We ran r2SCAN+rVV10 on amorphous Hf70Si30 oxynitride with 50% N (remark: a learned potential made the glass) and found that its harmonic specific heat at 100 K is 0.117 J/(g K), its harmonic specific heat at 150 K is 0.174 J/(g K), its harmonic specific heat at 200 K is 0.221 J/(g K), its harmonic specific heat at 250 K is 0.258 J/(g K), its harmonic specific heat at 300 K is 0.288 J/(g K) and its harmonic specific heat at 400 K is 0.328 J/(g K).